According to r2SCAN meta-GGA, RbLa₂Ti₂NbO₁₀ in P4mm, no. 99 has a calculated lowest direct bandgap of 2.40 eV.
According to HSE06+SOC, CuIn2AsTe2 in I-4m2 has an intrinsic a-axis thermopower at 300 K of -559 μV/K, an intrinsic a-axis thermopower at 600 K of -283 μV/K, an intrinsic a-axis thermopower at 900 K of -190 μV/K, a thermopower S (undoped, c direction, 600 K) of -281 μV/K and a thermopower S (undoped, c direction, 900 K) of -193 μV/K.
At the r2SCAN meta-GGA level, magnesium boronitride in P4/mmm, no. 123 (remark: without LO-TO splitting) shows a highest phonon wavenumber at q = 0 (without LO–TO splitting) of 1778 cm^-1.
According to HISS+SOC, Pt4Si3Ge in Pm has a near-Fermi-level density of states (DOS, window half-width ≈ 0.2 eV) of 0.206 states/eV per atom.
According to r2SCAN meta-GGA, LaIrGa₆ in P4/mmm, no. 123 has a N(E_F) of 0.34 per eV per atom.
At the r2SCAN meta-GGA level, Sc₄Pt₂Ag in R3̄m, no. 166 shows an unscreened Drude plasma energy of 3.27 eV, an energy of the lowest plasmon mode of 11.86 eV, a plasmonic FOM (−Re ε/Im ε) at 633 nm of 0.37, a total solar absorptance of an opaque surface of 47 %, a daylight transmission at 10 nm thickness of 49 % and a spectral width of the hyperbolic regime of 0.00 eV.
When NaMg3Al6Si6O18(BO3)3(OH)4 (R3m) is measured, the density is 3.004 g/cm³ (dravite, X-ray density). At the r2SCAN meta-GGA level, NaMg₃Al₆Si₆O₁₈(BO₃)₃(OH)₄ in R3m, no. 160 shows an energy above hull (E_hull) of 0.0 meV/atom, an energy of cohesion of 6.04 eV per atom and a density of 3.01 g/cm3.
According to r²SCAN+rVV10 shifted to the HSE06 gap, K₆OCl₄ in R3̄c, no. 167 has a photon energy hν at the 1 per micron onset of direct absorption of 3.35 eV, a calculated onset energy in excess of the band gap E_g of 0.13 eV, a photon energy hν at the 10 per micron onset of direct absorption of 6.12 eV, a direct optical absorption coefficient α at λ = 589 nm of 0.00 per μm and an ideal solar cell efficiency η (thickness L = 0.5 μm, direct absorption) of 1.7 %.